| formula | symmetry | method | cell volume V [Å³] | number of formula units Z | volume per atom [Å³] |
|---|---|---|---|---|---|
| trigonal LiLuSTe | P3m1, no. 156 | HISS | 102.3 | 1 | 25.58 |